First-principles data

formula & space group & theory & λ with SOC \\
\hline
hexagonal Hf-Zr-Ti compound Hf$_{5}$Zr$_{3}$Ti & P$\bar{6}$2m, #189 & linear response in PBEsol, with spin-orbit coupling & 0.48 \\